DFT results

Q: What does r2SCAN meta-GGA give for Mg₇H₄P₆O₂₄ (P1̄)?
A: The energy above hull is 0.0 meV/atom, the cohesive energy is 5.24 eV/atom and the density is 2.97 g/cm³.